Calculated properties

tetragonal Mn₅Si₃ in I4/mcm, tetragonal | r²SCAN | per-atom electron population of the occupied Mn(3d) states: 5.9 | occupied Mn 3d band center relative to the Fermi level: -2.34 eV | per-atom electron population of the occupied Si(3p) states: 3.2 | occupied Si 3p band center relative to the Fermi level: -4.17 eV
tetragonal Sm₄Si₂O₇S₃ in I4₁/amd, tetragonal | r²SCAN | per-atom electron population of the occupied Sm(5d) states: 1.4 | centre of gravity of the occupied Sm 5d states with respect to the top of the valence band: -3.72 eV | per-atom electron population of the occupied Si(3p) states: 0.9 | centre of gravity of the occupied Si 3p states with respect to the top of the valence band: -6.07 eV | per-atom electron population of the occupied O(2p) states: 5.0 | centre of gravity of the occupied O 2p states with respect to the top of the valence band: -4.44 eV
orthorhombic SrCaGe₃ in Cmcm, orthorhombic | r²SCAN | per-atom electron population of the occupied Ge(4s) states: 1.6 | occupied Ge 4s band center relative to the Fermi level: -8.41 eV | per-atom electron population of the occupied Ge(4p) states: 3.3 | occupied Ge 4p band center relative to the Fermi level: -2.63 eV
tetragonal VNi₁₂Al₃ in P4/mmm, tetragonal | r²SCAN | per-atom electron population of the occupied V(3d) states: 3.9 | occupied V 3d band center relative to the Fermi level: -2.86 eV | per-atom electron population of the occupied Ni(3d) states: 8.9 | occupied Ni 3d band center relative to the Fermi level: -2.11 eV | per-atom electron population of the occupied Al(3p) states: 2.4 | occupied Al 3p band center relative to the Fermi level: -4.35 eV
Tl2CaMgCl6 in C2/m | r2SCAN+rVV10 | per-atom electron population of the occupied Tl(6s) states: 2.0 | centre of gravity of the occupied Tl 6s states with respect to the top of the valence band: -2.68 eV | per-atom electron population of the occupied Tl(6p) states: 0.7 | per-atom electron population of the occupied Cl(3p) states: 5.7 | centre of gravity of the occupied Cl 3p states with respect to the top of the valence band: -1.56 eV
trigonal Y₂ThRu₃ in P3̄m1, trigonal | r²SCAN | per-atom electron population of the occupied Ru(4d) states: 7.4 | occupied Ru 4d band center relative to the Fermi level: -1.83 eV
tetragonal La₃Ag₂ in I4/mmm, tetragonal | r²SCAN | per-atom electron population of the occupied La(5d) states: 2.3 | occupied La 5d band center relative to the Fermi level: -1.34 eV | per-atom electron population of the occupied La(4f) states: 0.1 | occupied La 4f band center relative to the Fermi level: -1.16 eV | per-atom electron population of the occupied Ag(4d) states: 9.7 | occupied Ag 4d band center relative to the Fermi level: -5.05 eV
orthorhombic Y₃NS₃ in Pnma, orthorhombic | r²SCAN | per-atom electron population of the occupied Y(4d) states: 1.6 | centre of gravity of the occupied Y 4d states with respect to the top of the valence band: -2.73 eV | per-atom electron population of the occupied N(2p) states: 4.1 | centre of gravity of the occupied N 2p states with respect to the top of the valence band: -1.17 eV | per-atom electron population of the occupied S(3p) states: 4.8 | centre of gravity of the occupied S 3p states with respect to the top of the valence band: -2.21 eV